| Crystal | Space group | Case | Method | Remark | Result |
|---|---|---|---|---|---|
| Ba3Sc(CO3)F7 | Cmcm | Cl on O's site, site 8g at 0.1 0.59 0.25, in the growth that favours it most | r2SCAN with HSE06 band edges | further charges may be stable | defect formation energy at the valence band maximum (q = 0) 3.14 eV; defect formation energy at the valence band maximum (q = -1) 6.72 eV |
| ZnInAsTe | R3m | H at an interstitial site, growth conditions giving the lowest defect formation energy | r2SCAN+rVV10 with HSE06 band edges | further charges may be stable | defect formation energy at the valence band maximum (q = +1) 1.24 eV; defect formation energy at the valence band maximum (q = -1) 3.10 eV |
| LaYZn₂As₂O₂ | P4mm | La monovacancy, growth conditions giving the lowest defect formation energy | r2SCAN with HSE06 band edges | further charges may be stable | defect formation energy at the valence band maximum (q = +1) 4.13 eV; defect formation energy at the valence band maximum (q = -3) 4.91 eV |
| CsYCdSe3 | Cmcm | Cd on Cs's site, in the growth that favours it most | r2SCAN+rVV10 with HSE06 band edges | - | defect formation energy at the valence band maximum (q = +1) 0.17 eV; defect formation energy at the valence band maximum (q = 0) 1.83 eV; defect formation energy at the valence band maximum (q = -1) 3.25 eV |
| Sr₆YAl(BO₃)₆ | R-3 | O monovacancy, Wyckoff site 18f, x = 0.01, y = 0.26, z = 0.2, optimal growth conditions for forming this defect | r2SCAN with HSE06 band edges | - | defect formation energy at the valence band maximum (q = +2) -5.51 eV; defect formation energy at the valence band maximum (q = +1) -1.58 eV; defect formation energy at the valence band maximum (q = 0) 2.02 eV; defect formation energy at the valence band maximum (q = -1) 8.00 eV; defect formation energy at the valence band maximum (q = -2) 14.35 eV |
| La₃NbO₇ | Cmcm | O monovacancy, Wyck. 16h, x/a = 0.12, y/b = 0.31, z/c = 0.53, allowed chemical potentials that minimize the defect's E_f | r2SCAN with HSE06 band edges | further charges may be stable; The perfect crystal gains by a distortion that a defect or a carrier set off in another calculation, so it is probably unstable at 0 K, and these numbers are for the undistorted form | defect formation energy at the valence band maximum (q = +2) -6.69 eV; defect formation energy at the valence band maximum (q = +1) -3.06 eV |
| Cu2SiTe3 | Cc | Mg on Cu's site, site 4a at 0 0.09 0, in the growth that favours it most | r2SCAN+rVV10 with HSE06 band edges | - | defect formation energy at the valence band maximum (q = +1) 0.63 eV; defect formation energy at the valence band maximum (q = 0) 1.47 eV |
| Ag₂BiSbSe₄ | Imma | substitutional F on the Se site, 8i site at (0.24, 0.25, 0.0), under the growth conditions most favorable for the defect | r2SCAN with HSE06 band edges | further charges may be stable | defect formation energy at the valence band maximum (q = +1) 0.55 eV; defect formation energy at the valence band maximum (q = -1) 1.81 eV |
| ScWN₃ | P2₁/m | native N interstitial, μi fixed by the host's decomposition phases | r2SCAN with HSE06 band edges | further charges may be stable | defect formation energy at the valence band maximum (q = -3) 9.42 eV |
| Mg₃HgO₄ | Cmmm | Hg-on-Mg antisite defect, 4f position, fractional coordinates 0.25, 0.25, 0.5, host decomposition products as atomic reservoirs | r2SCAN with HSE06 band edges | - | defect formation energy at the valence band maximum (q = -1) 2.73 eV; defect formation energy at the valence band maximum (q = -2) 5.14 eV |
| In₃GaO₆ | Ia-3 | native Ga interstitial, growth conditions giving the lowest defect formation energy | r2SCAN with HSE06 band edges | further charges may be stable | defect formation energy at the valence band maximum (q = +3) -4.34 eV; defect formation energy at the valence band maximum (q = 0) 3.57 eV |
| Al₄SiO₈ | C2/m | substitutional N on the O site, 4i site at (0.36, 0, 0.54), under the growth conditions most favorable for the defect | r2SCAN with HSE06 band edges | - | defect formation energy at the valence band maximum (q = +2) 2.38 eV; defect formation energy at the valence band maximum (q = 0) 3.02 eV; defect formation energy at the valence band maximum (q = -1) 5.07 eV |